Ca6Pt2Au in Immm / r2SCAN / shear modulus μ: 16.2 GPa / Young's modulus: 43.1 GPa / Poisson's ratio σ: 0.34 / mass per unit volume: 5.30 g/cc / bulk modulus (K): 43.7 GPa / A^U: 2.6
Ba2 Ir1 S6 Zn1 in Fm-3m / PBEsol / volume: 21.5 Å³/atom
eta-Ti4Zn2N / r2SCAN (remark: metallic, and in good metals electrons carry most of the heat) / B/G ratio: 2.18 / longitudinal wave velocity: 6.59 km/s / transverse wave speed c_T: 3.52 km/s / average sound velocity: 3.93 km/s / θ_Debye: 488 K / minimal lattice thermal conductivity (k_min): 1.3 W m-1 K-1
Li2 Se3 Sn1 in Cc, v_Se center, 4a position with (x, y, z) = (0.12, 0.1, 0.37) / HSE06 (remark: further charges may be stable) / (+2/+1) CTL above the VBM: 0.31 eV / (+2/+1) CTL below the CBM: 1.89 eV / (+1/0) CTL above the VBM: 0.52 eV / (+1/0) CTL below the CBM: 1.69 eV
Sc4MgAgGa2 in R-3m / r2SCAN / ε_2^inter(0.5 eV): 30 / ε_2^inter(0.75 eV): 33 / ε_2^inter(1 eV): 24 / ε_2^inter(1.25 eV): 27 / ε_2^inter(1.5 eV): 28 / ε_2^inter(2 eV): 19
Cu2 La3 Zn1 in Cmmm / r2SCAN / CIELAB lightness L*: 80 / color coordinate a*: -3 / CIELAB b*: 2 / colour coordinate C* (CIELAB): 4
Co4 Fe2 Mn1 Pt2 in P3m1, under biaxial strain of -1% in the (0001) plane / PBEsol+DMFT / largest local d moment surviving at long times in the paramagnet: 2.346 μB / largest instantaneous d-shell magnetic moment: 2.924 μB
CuAgZn2 in I-4m2 / r2SCAN / ε_2^inter(3 eV): 11 / ε_2^inter(5 eV): 3.7